Calculated properties

When TiAlC2 [R-3m, #166] is calculated with DFT-PBE, the unit-cell volume (hexagonal axes, 12 atoms) is 120.3 Å³.
When Pb2MgS3 [P-3m1, #164] is calculated with PET-OMAD-S (machine-learned potential), the volume of the unit cell (Z = 1) is 137.0 Å³.
When Cs2Rb2Na8AsP3 [Fmm2, #42] is calculated with hybrid DFT (HSE06), the unit-cell volume is 2015 Å³ and the number of atoms in the cell is 64.
We ran r2SCAN+rVV10 on Ca2YbSb2 [P-3m1, #164] and found that its unit cell volume (5 atoms) is 163.2 Å³.